DFT results

compound  space group  theory  remark  result
Ba5In2Sn  I4/mcm  r2SCAN  -  energy above the hull (EAH) 29 meV/atom; cohesive energy 2.85 eV/atom; electronic density of states at the Fermi level N(E_F) 0.48 per eV per atom; unrenormalised electronic heat capacity coefficient 9.12 mJ/(mol K²); crystal density 4.81 g/cc; DFT+SOC formation energy -0.573 eV/atom
melt-quenched amorphous Ti47Zr27Ni26  -  r2SCAN  a learned potential made the glass  phonon entropy S_ph (T = 300 K) 4.08 k_B per atom; ZPE 30.9 meV/atom
glassy La2O3-ZrO2-HfO2-TiO2 (23.4 mol% ZrO2, 17.5 mol% HfO2 and 13.1 mol% TiO2, balance La2O3)  -  r²SCAN+rVV10  a learned potential made the glass  phonon entropy S_ph (T = 300 K) 2.85 k_B per atom; ZPE 56.5 meV/atom
CaMgNiH4  P213  r2SCAN  -  phonon entropy at 50 K 7.7 J/(mol K); phonon entropy at 100 K 29.4 J/(mol K); phonon entropy at 200 K 70.7 J/(mol K); phonon entropy at 298 K 105.7 J/(mol K); phonon entropy at 600 K 189.0 J/(mol K); phonon entropy at 1000 K 264.6 J/(mol K)
ZnIn2SnO6  Pcca  PET-MAD, harmonic, at constant volume, on a structure that the potential relaxed and DFT didn't  -  harmonic vibrational heat capacity at T = 298 K using a machine-learning force field (MLFF) 196 J/(mol K)
Pd2PtZn3  P4/mmm  r2SCAN  -  energy above the hull (EAH) 6 meV/atom; cohesive energy 3.66 eV/atom; electronic density of states at the Fermi level N(E_F) 0.19 per eV per atom; unrenormalised electronic heat capacity coefficient 2.64 mJ/(mol K²); crystal density 11.94 g/cc; DFT+SOC formation energy -0.596 eV/atom
CrPdAu6  P4/mmm  r2SCAN  -  energy above the hull (EAH) 14 meV/atom; cohesive energy 3.59 eV/atom; electronic density of states at the Fermi level N(E_F) 0.33 per eV per atom; unrenormalised electronic heat capacity coefficient 6.16 mJ/(mol K²); crystal density 16.4 g/cc; DFT+SOC formation energy -0.086 eV/atom
GdY2PdPt2In3  Amm2  r2SCAN  -  energy above the hull (EAH) 1 meV/atom; cohesive energy 4.94 eV/atom; electronic density of states at the Fermi level N(E_F) 0.69 per eV per atom; unrenormalised electronic heat capacity coefficient 14.58 mJ/(mol K²); crystal density 9.96 g/cc; DFT+SOC formation energy -1.050 eV/atom
BaLaMnS4  Cmcm  r2SCAN  -  energy above the hull (EAH) 68 meV/atom; cohesive energy 4.89 eV/atom; electronic density of states at the Fermi level N(E_F) 0.13 per eV per atom; unrenormalised electronic heat capacity coefficient 2.10 mJ/(mol K²); crystal density 4.59 g/cc
CaLaMg2In2  P-3m1  r2SCAN  -  energy above the hull (EAH) 8 meV/atom; cohesive energy 2.84 eV/atom; electronic density of states at the Fermi level N(E_F) 0.46 per eV per atom; unrenormalised electronic heat capacity coefficient 6.54 mJ/(mol K²); crystal density 4.54 g/cc
AgAl  P21/m  r2SCAN  -  energy above the hull (EAH) 24 meV/atom; cohesive energy 3.25 eV/atom; electronic density of states at the Fermi level N(E_F) 0.22 per eV per atom; unrenormalised electronic heat capacity coefficient 1.04 mJ/(mol K²); crystal density 6.65 g/cc
MgAg2Zn3  C2/m  r2SCAN  -  energy above the hull (EAH) 48 meV/atom; cohesive energy 2.04 eV/atom; electronic density of states at the Fermi level N(E_F) 0.23 per eV per atom; unrenormalised electronic heat capacity coefficient 3.30 mJ/(mol K²); crystal density 7.61 g/cc
MgAl2Te3Se  P1  r²SCAN+rVV10  -  constant-volume heat capacity at 50 K 63.0 J/(mol K); constant-volume heat capacity at 100 K 106.4 J/(mol K); constant-volume heat capacity at 200 K 147.7 J/(mol K); constant-volume heat capacity at 298 K 161.0 J/(mol K); constant-volume heat capacity at 600 K 170.8 J/(mol K); constant-volume heat capacity at 1000 K 173.6 J/(mol K)
RuRhP  Pnma  r2SCAN  -  energy above the hull (EAH) 88 meV/atom; cohesive energy 5.61 eV/atom; electronic density of states at the Fermi level N(E_F) 0.49 per eV per atom; unrenormalised electronic heat capacity coefficient 3.42 mJ/(mol K²); crystal density 9.80 g/cc
TiNi4H  Cmmm  r²SCAN, harmonic, at constant volume  -  C_V(298 K) from r2SCAN harmonic phonons 124.2 J/(mol K)
C12H12CdCl2N2O2  P-1  r²SCAN+rVV10  -  phonon entropy at 50 K 37 J/(mol K); phonon entropy at 100 K 112 J/(mol K); phonon entropy at 200 K 242 J/(mol K); phonon entropy at 298 K 344 J/(mol K); phonon entropy at 600 K 617 J/(mol K); phonon entropy at 1000 K 899 J/(mol K)